Calculated properties

[DFT (r2SCAN)] tetragonal double perovskite Ba2YTaO6: conventional cell volume = 301.8 Å³, number of atoms in the cell = 20
[DFT (PBEsol)] rock-salt MoN: conventional cell volume = 79.09 Å³, number of formula units Z = 4
[DFT (r2SCAN)] TaZrMo4 (F-43m, No. 216): conventional cell volume = 422.1 Å³, number of formula units Z = 4, volume per atom = 17.59 Å³
[MACE-MPA-0 (machine-learned potential)] Ba2MnMoO6 (P4/mmm, No. 123): conventional cell volume (Z = 1) = 142.7 Å³, volume per atom = 14.27 Å³
[MACE-MPA-0+D3(BJ) (machine-learned potential)] yavapaiite-type SrGeP2O8 (C2/m, No. 12): conventional cell volume (24 atoms) = 298.3 Å³
[DFT (PBEsol)] CsKCd2AsP (C2/m, No. 12): conventional cell volume = 730.2 Å³, number of formula units Z = 4
[PET-OMat-S (machine-learned potential)] MgNi2Cu3 (P6/mmm, No. 191): conventional cell volume = 80.15 Å³, number of atoms in the cell = 6
[DFT (PBEsol)] Sr5Ca2 (C2/c): conventional cell volume (Z = 4) = 1369 Å³
[RPBE] Ti2P (P-62m): conventional cell volume (9 atoms) = 136.7 Å³
[PET-OMat-S (machine-learned potential)] Li2PbGeS4 (I-42m, No. 121): conventional cell volume = 341.7 Å³, number of formula units Z = 2
[DFT (r2SCAN)] Ga3NAs2 (P3m1): conventional cell volume (6 atoms) = 112.8 Å³, volume per atom = 18.80 Å³
[PET-OMat-S (machine-learned potential)] TaV2W3 (Cmmm, No. 65): conventional cell volume = 187.1 Å³, number of atoms in the cell = 12
[MACE-MPA-0 (machine-learned potential)] BeMgCd2Te4 (P-42m, No. 111): conventional cell volume = 258.4 Å³, number of formula units Z = 1
[r2SCAN+D3(BJ)] Hg2Br3I (Cm, No. 8): conventional cell volume (12 atoms) = 413.0 Å³
[DFT (PBEsol)] Al2B3N5 (Imm2, No. 44): conventional cell volume (20 atoms) = 151.2 Å³, volume per atom = 7.560 Å³
[DFT (r2SCAN)] NiAs-type BeSe: conventional cell volume (Z = 2) = 59.36 Å³, volume per atom = 14.84 Å³